1. KMnPO3F3 [P21/c]: r²SCAN+U rms vibrational amplitude of K in the a direction at 298 K 0.138 Å, b-axis RMS displacement of K at 298 K 0.128 Å, rms thermal displacement of K atoms parallel to c at 298 K 0.121 Å, rms vibrational amplitude of Mn in the a direction at 298 K 0.087 Å, b-axis RMS displacement of Mn at 298 K 0.097 Å, rms thermal displacement of Mn atoms parallel to c at 298 K 0.077 Å
2. Li2SnSiS4 [Cm]: r²SCAN shifted to the HSE06 gap long-wavelength refractive index 2.46, ε∞ 6.07, real part of the complex refractive index at 589 nm 2.68, birefringence Δn at long wavelengths 0.218, birefringence at a wavelength of 589 nm 0.351, Abbe number (νd) 7.6